Calculated properties

Task: estimate the r2SCAN result for delafossite InAgO2 (space group R-3m, #166).
Answer: dω/dP of the highest-frequency phonon 6.6 cm-1/GPa, Grüneisen parameter of the highest-frequency mode 1.33, minimum mode Grüneisen parameter γ_min (ω ≥ 50 cm-1) -0.7 and bulk modulus 122 GPa

Q: What does r2SCAN give for MnCoIrSi (manganese cobalt iridium silicide) (space group F-43m, #216)?
A: The dω/dP of the highest-frequency phonon is 2.7 cm-1/GPa, the Grüneisen parameter of the highest-frequency mode is 2.27, the minimum mode Grüneisen parameter γ_min (ω ≥ 50 cm-1) is 1.97 and the bulk modulus is 240 GPa.

Task: estimate the r2SCAN result for Ni2CuSn intermetallic (space group Fm-3m, #225).
Answer: dω/dP of the highest-frequency phonon 2.9 cm-1/GPa, Grüneisen parameter of the highest-frequency mode 2.12, minimum mode Grüneisen parameter γ_min (ω ≥ 50 cm-1) 2.12 and bulk modulus 169 GPa

Task: estimate the r2SCAN result for DyCr4Al8 (space group I4/mmm).
Answer: dω/dP of the highest-frequency phonon 5.8 cm-1/GPa, Grüneisen parameter of the highest-frequency mode 1.44, minimum mode Grüneisen parameter γ_min (ω ≥ 50 cm-1) 1.13 and bulk modulus 97 GPa